r²SCAN predicts that monoclinic Ba3CuIn (C2/m, monoclinic) has a unit cell volume (Z = 4) of 862.8 Å³. GFN1-xTB (tight binding) predicts that cubic ordered Si0.5Sn0.125Ge0.375 (P-43m, cubic) has a volume of the conventional unit cell of 191.9 Å³ and a number of atoms in the cell of 8. PET-OMat-S (machine-learned potential) predicts that trigonal RhRu2Ni (P3m1, trigonal) has a unit cell volume of 52.95 Å³ and a number of formula units Z of 1. MACE-MPA-0 (machine-learned potential) gives rhombohedral KTlGe2Br6 (R3, rhombohedral) a volume of the conventional unit cell (hexagonal axes, 30 atoms) of 1162 Å³.